Simulation summary

crystal	space group	theory	remark	result
orthorhombic Ca₃VO₄	No. 65	HISS	not the ground state	volume of the conventional unit cell 202.6 Å³; number of formula units Z 2; volume per atom 12.66 Å³
tetragonal ZrTiNbSb	No. 139	r²SCAN	-	unit cell volume (Z = 4) 314.7 Å³
cubic KYbBr₃	No. 221	MACE-MPA-0 (machine-learned potential)	-	volume of the conventional unit cell (5 atoms) 185.0 Å³; volume per atom 36.99 Å³
monoclinic NbV₆Mo₂	No. 12	r²SCAN	-	cell volume 257.6 Å³; number of atoms in the cell 18
rhombohedral NaCuBr₂	No. 166	r²SCAN+rVV10	-	volume of the conventional unit cell (hexagonal axes) 262.3 Å³; number of formula units Z 3
LiAl2	Fd-3m	r²SCAN	-	cell volume V (Z = 8) 439.4 Å³
rhombohedral CaCu₅In	No. 166	r²SCAN	-	unit cell volume (hexagonal axes, Z = 6) 649.7 Å³
monoclinic HfTiSnSe₃S₃	No. 8	HSE06+D3	-	conventional cell volume (Z = 2) 426.6 Å³